First-principles data

Formula; Space group; System; Method; Remark; Result
Bi6IrO12; R-3; -; DFT (r2SCAN); -; "gain of a spin spiral over the lowest collinear order 0.0 meV per magnetic atom; share of a twist's cost that competing couplings take away 0.00 %; angle from collinear of the spiral's nearest spins that turn 0.00 °; twist of the spin spiral 0 ° per nm"
TlPbVCl6; P312; -; r²SCAN with spin–orbit coupling; -; spin magnetisation 0.09 T
Ti4Ta4TeSe3; I4mm; -; rVV10; -; formation energy -0.6 eV/atom
Zn12Au7Ca2; P-6, #174; -; DFT (r2SCAN); -; bulk modulus 88 GPa
Co2SrCl6; C2/c, #15; -; r²SCAN+U+rVV10; -; "largest spin moment within a sphere 2.57 μB; best other order less best altermagnet -0.7 meV per magnetic atom"
C16H36Cu2F12N6O4P2; P-1; -; r²SCAN+rVV10; -; mean Bader basin volume (F) 14.6 Å³
Ta2Nb7; C2/m; at 4 GPa; HSE12s; -; calculated band gap 0.0 eV
In2MgTe4; I-4, #82; -; r²SCAN with spin–orbit coupling; -; undoped Seebeck coefficient (900 K) -208 μV/K
SrMo2O7; P-1; (001) surface, on: cation; DFT (r2SCAN); -; "adsorption energy of H2O on a metal or metalloid ion -1.15 eV; adsorption energy of NH3 on a metal or metalloid ion -1.51 eV; adsorption energy of H2O on a metal or metalloid ion less that of NH3 0.36 eV"
Be17Ta2; R-3m, #166; -; DFT (r2SCAN); -; "wavelength (dip in reflectance) 400 nm; reflectance (dip in reflectance) 44 %"
Ga2Ti6C; Fm-3m, #225; -; optPBE-vdW; -; magnetic moment 0.2 μB/atom
Al2Ca4Si2O11; C2, #5; B_Si center, growth conditions giving the lowest defect formation energy; r²SCAN with HSE06 band edges; -; "formation energy with Fermi level at valence band top (charge +1) 1.35 eV; formation energy with Fermi level at valence band top (charge 0) 1.76 eV; formation energy with Fermi level at valence band top (charge -1) 2.85 eV"
CoLa2; C2/m, #12; -; r²SCAN+rVV10; -; "colour CIELAB (L*) 81; colour CIELAB (a*) -1; colour CIELAB (b*) 0.00; colour CIELAB (C*) 1"
Ga5Co8Fe3; R-3m, #166; neutral Ga_Fe center (site 1 of 2), 48-atom supercell; DFT (r2SCAN); -; "density of states within about 0.4 eV of the Fermi level 0.522 states/eV per atom; spin polarisation near the Fermi level -18.27 %; net spin moment of the cell 45.15 μB; largest spin moment on one atom 2.995 μB"
VFe3Li2O8; R-3m, #166; -; r²SCAN+U; -; magnetic moment 0.0 μB/atom
TiHf2Mg3N6; C2/m, #12; mobile electrons; HSE06 with spin–orbit coupling; -; "Seebeck coefficient at 600 K (doping 1e+18 per cm³) -600 μV/K; Seebeck coefficient at 600 K (doping 1e+19 per cm³) -403 μV/K; Seebeck coefficient at 600 K (doping 1e+20 per cm³) -216 μV/K; Seebeck coefficient at 600 K (doping 1e+21 per cm³) -71 μV/K"
HfP2; P4/nmm, #129; -; DFT (r2SCAN); -; "reflectance (450 nm) 52 %; reflectance (550 nm) 57 %; reflectance (633 nm) 51 %; reflectance (650 nm) 50 %"
ZrHf2ScP4; P2/m, #10; -; DFT (r2SCAN); -; "permittivity at 633 nm (ε1) 1.5; permittivity at 633 nm (ε2) 8.0"
AlCrV4; P2/m, #10; -; DFT (r2SCAN); -; "electrons per atom (filled shells, V 3d) 4.0; band centre from the Fermi level (filled shells, V 3d) -1.48 eV; electrons per atom (filled shells, Cr 3d) 5.1; band centre from the Fermi level (filled shells, Cr 3d) -1.90 eV; electrons per atom (filled shells, Al 3p) 2.6; band centre from the Fermi level (filled shells, Al 3p) -3.22 eV"
ThTlSe2Cl; P21/m, #11; -; r²SCAN+rVV10; -; electron effective mass 1.60 m_e
Ba2Te2S5; P-1, #2; -; r²SCAN+rVV10 shifted to the HSE06 gap; -; "refractive index at 589 nm (at 34° from c) 1.67; refractive index at 589 nm (at 40° from b) 2.33; refractive index at 589 nm (at 18° from a) 3.05"
hydrogen interstitial at the interface between ZrB2(0001) and GaN(0001); -; 2.85×10¹⁴ atoms/cm²; DFT (r2SCAN); "a lone dopant may differ; an idealized interface; this method failed its lab check on Si and Ge"; shift of the electron barrier (doped less clean) -0.26 eV
Ba2P2Se6; R-3, #148; -; r²SCAN+rVV10 shifted to the HSE06 gap; -; "refractive index at 589 nm (across c) 2.87; refractive index at 589 nm (along c) 2.48"
NpPb3Na2Se6; C2/m, #12; -; r²SCAN+rVV10; -; magnetic moment 0.0 μB/atom